Simulation summary

Compound; Symmetry; Theory; Conventional cell volume [Å³]; Number of formula units Z; Volume per atom [Å³]
AlAsIn2P2; P3m1; GFN1-xTB (tight binding); 148.7; 1; 24.79